{"formula": "natrotantite (Ta₄Na₂O₁₁)", "case": "N_O, at (0.75, 0, 0.25) on a 18e lattice site", "xc": "r²SCAN with HSE06 band edges", "remark": "further charges may be stable", "emission FWHM at 300 K for electron capture in charge state 0 [eV]": 0.67}
{"formula": "Zn₃P₂S₈", "sg": "P4̄n2", "case": "Li_Zn, 2a position with (x, y, z) = (0, 0, 0)", "xc": "r²SCAN with HSE06 band edges", "remark": "further charges may be stable", "emission FWHM at 300 K for electron capture in charge state 0 [eV]": 0.48}
{"formula": "CdZnSe2", "sg": "Pmn21", "case": "interstitial Cd", "xc": "r²SCAN+rVV10 with HSE06 band edges", "remark": "further charges may be stable", "full width at half maximum of the emission band at 300 K for hole capture at charge +1 [eV]": 0.34}
{"formula": "WBa₂O₃F₄", "sg": "Cc", "case": "O_F, 4a position with (x, y, z) = (0.19, 0.08, 0.89)", "xc": "r²SCAN with HSE06 band edges", "emission FWHM at 300 K for electron capture in charge state 0 [eV]": 0.82}
{"formula": "stannite-type CZGeS", "case": "Sb_Ge", "xc": "r²SCAN with HSE06 band edges", "emission FWHM at 300 K for electron capture in charge state +1 [eV]": 0.32}
{"formula": "Lu₂SiO₅ (lutetium monosilicate)", "sg": "P2₁/c", "case": "Zr_Lu, at (0.36, 0.14, 0.01) on a 4e lattice site", "xc": "r²SCAN with HSE06 band edges", "full width at half maximum of the emission band at 300 K for hole capture at charge 0 [eV]": 0.70}
{"formula": "ferroelectric orthorhombic zirconium(IV) oxide", "case": "F_O, 4a position with (x, y, z) = (0.13, 0.43, 0.36)", "xc": "r²SCAN with HSE06 band edges", "remark": "further charges may be stable", "full width at half maximum of the emission band at 300 K for hole capture at charge 0 [eV]": 0.58}
{"formula": "ScI₃ (scandium(III) iodide)", "sg": "R3̄", "case": "Scᵢ", "xc": "r²SCAN+rVV10 with HSE06 band edges", "remark": "further charges may be stable", "emission FWHM at 300 K for electron capture in charge state +3 [eV]": 0.21}
{"formula": "rutile germanium(IV) oxide", "case": "V_O", "xc": "r²SCAN with HSE06 band edges", "remark": "further charges may be stable", "full width at half maximum of the emission band at 300 K for hole capture at charge 0 [eV]": 0.70}
{"formula": "ZnInGaO4", "sg": "R3m", "case": "W on Ga's site", "xc": "r²SCAN with HSE06 band edges", "remark": "further charges may be stable", "full width at half maximum of the emission band at 300 K for hole capture at charge +2 [eV]": 0.68}
{"formula": "CdErCsTe₃", "sg": "Cmcm", "case": "V_Te, at (0, 0.38, 0.54), Wyckoff 8f", "xc": "r²SCAN+rVV10 with HSE06 band edges", "remark": "further charges may be stable", "emission FWHM at 300 K for electron capture in charge state +1 [eV]": 0.45}
{"formula": "tetragonal LiRb5O2Te", "sg": "P4/mmm", "case": "Rb antisite on the Li site", "xc": "r²SCAN+rVV10 with HSE06 band edges", "emission FWHM at 300 K for electron capture in charge state +1 [eV]": 0.39}
{"formula": "CuAu-ordered GaAlN2", "sg": "P-4m2", "case": "N on Ga's site", "xc": "r²SCAN with HSE06 band edges", "full width at half maximum of the emission band at 300 K for hole capture at charge 0 [eV]": 0.65}
{"formula": "ordered Mg₀.₂Cd₀.₈Te", "sg": "I4̄m2", "case": "V_Mg", "xc": "r²SCAN+rVV10 with HSE06 band edges", "remark": "further charges may be stable", "emission FWHM at 300 K for electron capture in charge state -1 [eV]": 0.33}
{"formula": "Zn2SnSiN4", "sg": "Pmn21", "case": "Si vacancy", "xc": "r²SCAN with HSE06 band edges", "full width at half maximum of the emission band at 300 K for hole capture at charge +1 [eV]": 0.49}
{"formula": "CuZn2InSe4", "sg": "I-42m", "case": "F on Se's site", "xc": "r²SCAN with HSE06 band edges", "full width at half maximum of the emission band at 300 K for hole capture at charge -1 [eV]": 0.36}